First-principles data

CrLi2O3 (#70) by r2SCAN -> mean atomic volume 8.3 Å³/atom
AlBAs2 (R3m) by PBEsol -> mass per unit volume 4.286 g cm⁻³, ⟨d_NN⟩ 2.180 Å, a-axis lattice constant 3.678 Å, c-axis lattice parameter 18.61 Å, average distance from the As site to the atoms in its nearest-neighbour shell 2.239 Å